formula & space group & theory & cell volume V (28 atoms) [Å³] \\
\hline
Gd$_{3}$BiO$_{3}$ & C2/m, #12 & r2SCAN & 549.6 \\